Calculated properties

With r2SCAN, we obtain for Ir4Zn3In3 in P2/m a unit-cell volume of 176.2 Å³ and a number of formula units Z of 1.
With TM, we obtain for CuGa3As2Se2 in P-4m2 a unit-cell volume (8 atoms) of 176.1 Å³.
With PBE, we obtain for PbVO2(SeO3)F in Pbca a unit-cell volume (72 atoms) of 1104 Å³ and a volume per atom of 15.34 Å³.
Calculations on Cs2HgInBr6 in P4/mmm with optB88-vdW yield a unit-cell volume of 351.2 Å³ and a number of atoms in the cell of 10.
Calculations on YNiHgGe2 in I-4m2 with SevenNet-l3i5 (machine-learned potential) yield a unit-cell volume (10 atoms) of 192.9 Å³.
Calculations on KLiHgF6 in P312 with vdW-DF-cx yield a unit-cell volume (9 atoms) of 150.7 Å³.
With PBEsol, we obtain for RuNi3Ge2Si2 in Pm a unit-cell volume (Z = 1) of 102.8 Å³.
With vdW-DF-cx, we obtain for Hf8Ag2CuNi in I4/mmm a unit-cell volume of 454.5 Å³ and a number of atoms in the cell of 24.